Computed values

r²SCAN predicts that MnNi2Al3 (P4/mmm) has a unit cell volume of 74.46 Å³ and a number of formula units Z of 1.
PBEsol+D4+SOC predicts that NaTe (Pbam, No. 55) has a unit cell volume of 216.4 Å³ and a number of atoms in the cell of 8.
rev-vdW-DF2 predicts that Pb3BiAuS5 (Cm) has a unit cell volume of 531.8 Å³, a number of formula units Z of 2 and a volume per atom of 26.59 Å³.
r2SCAN+D3(BJ)-ATM predicts that IrRh$_{4}$ (I4/m, No. 87) has a unit-cell volume of 137.3 Å³ and a number of formula units Z of 2.
r2SCAN+U+rVV10 gives CoFeCl$_{4}$ (P$\bar{4}$2c, No. 112) a volume of the unit cell of 295.0 Å³ and a number of atoms in the cell of 12.
r²SCAN predicts that TaPd$_{7}$ (C2/m, No. 12) has a cell volume of 242.2 Å³ and a number of atoms in the cell of 16.
PET-OMAD-S (machine-learned potential) predicts that Ag$_{2}$Cu$_{3}$ (I4/mmm, No. 139) has a unit cell volume (Z = 2) of 134.9 Å³.
GGA-PBE predicts that LiIr (P-6m2) has a unit cell volume (Z = 1) of 27.04 Å³.
PBE+D3(BJ) gives BiSb$_{3}$Se$_{2}$Te$_{4}$ (Cm, No. 8) a volume of the unit cell of 607.1 Å³ and a number of atoms in the cell of 20.
HSE gives LaAgPt$_{2}$Al$_{2}$ (Cccm, No. 66) a volume of the conventional unit cell (24 atoms) of 452.1 Å³.
GGA-PBEsol predicts that SnSi$_{5}$C$_{4}$Ge$_{2}$ (Cm, No. 8) has a unit-cell volume of 341.7 Å³, a number of formula units Z of 2 and a volume per atom of 14.24 Å³.
r²SCAN gives BaSb$_{2}$O$_{6}$ (barium metaantimonate) (P$\bar{3}$1m, No. 162) a unit-cell volume (9 atoms) of 142.5 Å³ and a volume per atom of 15.83 Å³.
PET-OMat-S+D3(BJ) (machine-learned potential) gives Mg$_{2}$VI$_{6}$ (P$\bar{3}$1m, No. 162) a unit cell volume of 291.2 Å³ and a number of formula units Z of 1.
rev-vdW-DF2 gives TaSn$_{2}$S$_{2}$Se$_{4}$ (P3m1, No. 156) a volume of the conventional unit cell of 214.4 Å³, a number of formula units Z of 1 and a volume per atom of 23.82 Å³.
GGA-PBE predicts that TlSbS$_{2}$ (thallium antimony disulfide) (R$\bar{3}$m, No. 166) has a cell volume V (hexagonal axes) of 318.5 Å³, a number of atoms in the cell of 12 and a volume per atom of 26.54 Å³.
r²SCAN gives Sr$_{2}$Pd$_{4}$As$_{2}$SbP (P4mm, No. 99) a unit cell volume of 202.9 Å³, a number of atoms in the cell of 10 and a volume per atom of 20.29 Å³.
r2SCAN+rVV10 predicts that BiInTeSe (R$\bar{3}$m, No. 166) has a cell volume (hexagonal axes) of 728.2 Å³, a number of formula units Z of 6 and a volume per atom of 30.34 Å³.
GGA-PBEsol predicts that FeCoPtPd (Pmmm, No. 47) has a cell volume (Z = 1) of 52.15 Å³ and a volume per atom of 13.04 Å³.
MS-B86bl predicts that La$_{2}$AgSi (Pmmm, No. 47) has a cell volume V of 105.1 Å³ and a number of atoms in the cell of 4.
GGA-PBE gives HfTiSi$_{2}$ (P2$_{1}$/m, No. 11) a conventional cell volume of 128.9 Å³ and a number of formula units Z of 2.
GGA-PBEsol gives AgInS$_{2}$ (silver indium disulfide) (P$\bar{4}$m2, No. 115) a conventional cell volume (Z = 1) of 95.25 Å³.
PET-MAD-S 1.6 (machine-learned potential) predicts that Ta$_{3}$NbC$_{2}$ (P3m1, No. 156) has a unit cell volume (6 atoms) of 83.32 Å³ and a volume per atom of 13.89 Å³.
r2SCAN+rVV10 gives LiMg$_{2}$InO$_{4}$ (I$\bar{4}$m2, No. 119) a unit cell volume (16 atoms) of 157.6 Å³.
MACE-MPA-0 (machine-learned potential) gives Hf$_{4}$AuZn (Cmmm, No. 65) a volume of the unit cell of 240.0 Å³, a number of formula units Z of 2 and a volume per atom of 20.00 Å³.